Simulation summary

Compound	Symmetry	Theory	Result
AlSe	P63/mmc	rev-vdW-DF2	unit cell volume 81.90 Å³; number of atoms in the cell 4
Cr2 Hf3 Si4 Ti1	Amm2	DFT-HSE06	unit cell volume 308.6 Å³; number of formula units Z 2
As2 B4 P1 Sb1	P4̄2m	DFT-PBE	unit cell volume (8 atoms) 115.3 Å³
cobalt digermanide	I4/mcm	DFT-HSE06	unit cell volume 161.1 Å³; number of formula units Z 4
Cr1 Mn6 Mo3 V2	I4mm	DFT-PBEsol	unit cell volume 289.5 Å³; number of formula units Z 2; volume per atom 12.06 Å³
Mg1 Sr1 Zn1	P4/nmm	DFT (LDA)	unit cell volume (6 atoms) 152.7 Å³
Sc2FeSi2	C2/m	DFT-r2SCAN	unit cell volume 329.2 Å³; number of formula units Z 4
Ge2 Nb1 Sn1	P4̄m2	MACE-MPA-0 (machine-learned potential)	unit cell volume (4 atoms) 110.8 Å³